First-principles data

compound & symmetry & system & method & result \\
\hline
Cd2OS & I-42d & Ni on Cd's site & the study of a defect in HSE06 (with r²SCAN's lattice and size correction) & donor level below the CBM (HSE06) 1.08 eV; deepest defect transition level measured from the nearer of the VBM and CBM (HSE06) 0.25 eV \\
Cu3ScS3 & R-3 & interstitial H & the study of a defect in HSE06 (with r²SCAN's lattice and size correction) & donor level below the CBM (HSE06) 0.83 eV; defect acceptor ionization energy E_A − E_V calculated with HSE06 1.23 eV; deepest defect transition level measured from the nearer of the VBM and CBM (HSE06) 0.83 eV; formation energy of interstitial H⁺ at the valence band maximum (HSE06, relative to H2 gas) 1.06 eV \\
C8H & P-3m1 & B_{C} & the study of a defect in HSE06 (with r²SCAN+rVV10's lattice and size correction) & donor level below the CBM (HSE06) 4.72 eV; defect acceptor ionization energy E_A − E_V calculated with HSE06 0.59 eV; deepest defect transition level measured from the nearer of the VBM and CBM (HSE06) 0.59 eV \\